DFT results

r²SCAN run on tetragonal AgBaGe2Zn (#119) finished: Ba 5p electron count per atom (filled states) = 6.0, mean energy of the filled barium 5p states measured from the Fermi level = -13.45 eV, Ag 4d electron count per atom (filled states) = 9.8, mean energy of the filled silver 4d states measured from the Fermi level = -5.06 eV, Zn 3d electron count per atom (filled states) = 10, mean energy of the filled zinc 3d states measured from the Fermi level = -7.45 eV
r²SCAN run on orthorhombic CoGaLa (#62) finished: Ga 4s electron count per atom (filled states) = 1.2, mean energy of the filled gallium 4s states measured from the Fermi level = -6.37 eV, Ga 4p electron count per atom (filled states) = 2.2, mean energy of the filled gallium 4p states measured from the Fermi level = -2.10 eV
r²SCAN run on Zr2Zn3Ga3 (Pmmm) finished: Ga 4p electron count per atom (filled states) = 2.5, mean energy of the filled gallium 4p states measured from the Fermi level = -3.39 eV
r²SCAN+U+rVV10 run on triclinic C3H11MnNO8P2 (#2) finished: C 2p electron count per atom (filled states) = 2.9, C 2p-band center vs. VBM (occupied states) = -5.75 eV, P 3p electron count per atom (filled states) = 1.3, P 3p-band center vs. VBM (occupied states) = -6.14 eV, O 2p electron count per atom (filled states) = 5.0, O 2p-band center vs. VBM (occupied states) = -4.24 eV
r²SCAN run on monoclinic HfRhY (#12) finished: Y 4d electron count per atom (filled states) = 2.0, mean energy of the filled yttrium 4d states measured from the Fermi level = -1.91 eV, Hf 5d electron count per atom (filled states) = 2.9, mean energy of the filled hafnium 5d states measured from the Fermi level = -2.14 eV, Rh 4d electron count per atom (filled states) = 8.3, mean energy of the filled rhodium 4d states measured from the Fermi level = -3.12 eV
r²SCAN+rVV10 run on monoclinic Ac2K3PuS6 (#12) finished: K 3p electron count per atom (filled states) = 6.0, K 3p-band center vs. VBM (occupied states) = -13.83 eV, Ac 6d electron count per atom (filled states) = 1.8, Ac 5f electron count per atom (filled states) = 0.5, Ac 5f-band center vs. VBM (occupied states) = -3.03 eV, Pu 6d electron count per atom (filled states) = 2.0
r²SCAN+rVV10 run on monoclinic Ag2PuRb2Se4 (#12) finished: Rb 4p electron count per atom (filled states) = 6.0, Rb 4p-band center vs. VBM (occupied states) = -11.02 eV, Ag 4d electron count per atom (filled states) = 9.8, Ag 4d-band center vs. VBM (occupied states) = -3.76 eV, Pu 6d electron count per atom (filled states) = 2.4, Pu 5f electron count per atom (filled states) = 5.1
r²SCAN run on monoclinic Ca2Ga3MgPt2 (#8) finished: Pt 5d electron count per atom (filled states) = 9.2, mean energy of the filled platinum 5d states measured from the Fermi level = -3.60 eV, Ga 4s electron count per atom (filled states) = 1.4, mean energy of the filled gallium 4s states measured from the Fermi level = -6.34 eV, Ga 4p electron count per atom (filled states) = 2.6, mean energy of the filled gallium 4p states measured from the Fermi level = -2.79 eV
r²SCAN run on orthorhombic Al2Co2La5 (#55) finished: Al 3p electron count per atom (filled states) = 2.1, mean energy of the filled aluminum 3p states measured from the Fermi level = -1.56 eV
r²SCAN run on orthorhombic Al4LaMn (#51) finished: Al 3p electron count per atom (filled states) = 2.1, mean energy of the filled aluminum 3p states measured from the Fermi level = -3.23 eV
r²SCAN run on Mg2WB6 (P6/mmm) finished: W 5d electron count per atom (filled states) = 4.8, mean energy of the filled tungsten 5d states measured from the Fermi level = -3.97 eV, B 2p electron count per atom (filled states) = 2.8, mean energy of the filled boron 2p states measured from the Fermi level = -5.07 eV
r²SCAN run on Rh2HfGa (I4/mmm) finished: Ga 4p electron count per atom (filled states) = 2.3, mean energy of the filled gallium 4p states measured from the Fermi level = -3.84 eV
r²SCAN+U run on orthorhombic CaMnO3 (#63) finished: Mn 3d electron count per atom (filled states) = 4.8, Mn 3d-band center vs. VBM (occupied states) = -4.18 eV, O 2p electron count per atom (filled states) = 5.1, O 2p-band center vs. VBM (occupied states) = -2.75 eV
r²SCAN run on Ti4IrIn (C2/m) finished: Ti 3d electron count per atom (filled states) = 2.9, mean energy of the filled titanium 3d states measured from the Fermi level = -1.61 eV, Ir 5d electron count per atom (filled states) = 8.0, mean energy of the filled iridium 5d states measured from the Fermi level = -3.63 eV, In 5s electron count per atom (filled states) = 1.2, mean energy of the filled indium 5s states measured from the Fermi level = -6.47 eV
r²SCAN+U run on cubic MnO6Sr2Zr (#225) finished: Mn 3d electron count per atom (filled states) = 4.7, Mn 3d-band center vs. VBM (occupied states) = -3.91 eV, Zr 4d electron count per atom (filled states) = 1.9, Zr 4d-band center vs. VBM (occupied states) = -3.27 eV, O 2p electron count per atom (filled states) = 5.1, O 2p-band center vs. VBM (occupied states) = -2.21 eV
r²SCAN run on Cs2Sr(TeO3)2 (R-3m) finished: O 2p electron count per atom (filled states) = 5.1, O 2p-band center vs. VBM (occupied states) = -1.79 eV
r²SCAN run on orthorhombic Ge2IrSc (#71) finished: Sc 3d electron count per atom (filled states) = 1.8, mean energy of the filled scandium 3d states measured from the Fermi level = -2.20 eV, Ir 5d electron count per atom (filled states) = 8.1, mean energy of the filled iridium 5d states measured from the Fermi level = -3.40 eV, Ge 4s electron count per atom (filled states) = 1.4, mean energy of the filled germanium 4s states measured from the Fermi level = -9.26 eV
r²SCAN run on rhombohedral Co3Mg2Si (#166) finished: Co 3d electron count per atom (filled states) = 7.9, mean energy of the filled cobalt 3d states measured from the Fermi level = -2.53 eV, Si 3p electron count per atom (filled states) = 3.5, mean energy of the filled silicon 3p states measured from the Fermi level = -4.34 eV
r²SCAN run on tetragonal GaPtTi2 (#123) finished: Ga 4p electron count per atom (filled states) = 2.6, mean energy of the filled gallium 4p states measured from the Fermi level = -3.27 eV
r²SCAN+U run on CrTaMoO6 (C2/c) finished: Cr 3d electron count per atom (filled states) = 4.1, Cr 3d-band center vs. VBM (occupied states) = -2.95 eV, Ta 5d electron count per atom (filled states) = 2.3, Ta 5d-band center vs. VBM (occupied states) = -5.39 eV, Mo 4d electron count per atom (filled states) = 3.7, Mo 4d-band center vs. VBM (occupied states) = -3.94 eV
r²SCAN run on tetragonal CoLaSi3 (#107) finished: Si 3p electron count per atom (filled states) = 2.7, mean energy of the filled silicon 3p states measured from the Fermi level = -3.82 eV
r²SCAN run on monoclinic CuMg9O10 (#12) finished: Cu 3d electron count per atom (filled states) = 9.3, Cu 3d-band center vs. VBM (occupied states) = -2.70 eV, O 2p electron count per atom (filled states) = 5.5, O 2p-band center vs. VBM (occupied states) = -3.56 eV
r²SCAN+rVV10 run on monoclinic Co(IO3)2·4H2O (#14) finished: Co 3d electron count per atom (filled states) = 7.2, Co 3d-band center vs. VBM (occupied states) = -1.74 eV, H 1s electron count per atom (filled states) = 0.3, H 1s-band center vs. VBM (occupied states) = -8.71 eV, I 5p electron count per atom (filled states) = 2.2, I 5p-band center vs. VBM (occupied states) = -6.67 eV
r²SCAN run on orthorhombic CuS3SnY (#63) finished: Y 4d electron count per atom (filled states) = 1.9, Cu 3d electron count per atom (filled states) = 9.7, Cu 3d-band center vs. VBM (occupied states) = -2.14 eV, Sn 5s electron count per atom (filled states) = 1.9, Sn 5s-band center vs. VBM (occupied states) = -5.76 eV, Sn 5p electron count per atom (filled states) = 1.4